DFT results

HSE06 with r2SCAN's spin-orbit shift gives phosphorene on ZrS2 (remark: unreliable, as it has next to no gap) a calculated Eg(ZrS₂) of 1.98 eV and a calculated Eg(phosphorene) of 1.55 eV. HSE06 with r2SCAN's spin-orbit shift gives a ZrSeS/tungsten disulfide heterobilayer a calculated Eg(WS₂) of 2.044 eV and a calculated Eg(ZrSeS) of 1.376 eV.